Simulation summary

NiCu2Zn3 (P4/mmm, #123) | r2SCAN | unit cell volume (6 atoms) 72.96 Å³
ZnFe3S4 (P-43m) | r2SCAN (remark: not the ground state; doubtful) | unit cell volume (Z = 1) 124.7 Å³
Hg4SF2 (Pnn2) | r2SCAN+D4 | volume of the conventional unit cell (Z = 2) 293.3 Å³
Pb2TiSnO6 (Pmm2, #25) | PBE | unit-cell volume (10 atoms) 138.1 Å³
Ga4AlBN6 (P3m1, #156) | PET-MAD-S 1.6 (machine-learned potential) | conventional cell volume (Z = 1) 123.9 Å³
Mn3ReAu4Ga8 (Fmm2, #42) | PBEsol | conventional cell volume (Z = 4) 986.9 Å³
GaAl2P3 (P3m1, #156) | PET-OMat-S+D3(BJ) (machine-learned potential) | unit-cell volume (Z = 1) 121.4 Å³
PbSi2C2Sn (P3m1, #156) | rev-vdW-DF2 | unit cell volume (Z = 1) 101.2 Å³
OsGa2 (Fddd, #70) | PBE | unit cell volume 349.4 Å³ | number of atoms in the cell 24
Cs2Zr9Ru12Al5Sb2 (P-4m2, #115) | r2SCAN | volume of the conventional unit cell (30 atoms) 655.5 Å³
Bi2SbTe3 (P3m1) | LDA | unit cell volume (12 atoms) 389.7 Å³
WC-type WN | r2SCAN | conventional cell volume (2 atoms) 20.37 Å³
alpha-Ge | r2SCAN | cell volume 183.2 Å³ | number of atoms in the cell 8
NiSe2 (R-3m) | rVV10 | conventional cell volume (hexagonal axes) 187.1 Å³ | number of atoms in the cell 9
Ba3SrAsBiO (Imm2, #44) | r2SCAN+D3(BJ)-ATM | unit cell volume 470.1 Å³ | number of atoms in the cell 14
NiGaAs (F-43m, #216) | OFR2 | cell volume (Z = 4) 181.6 Å³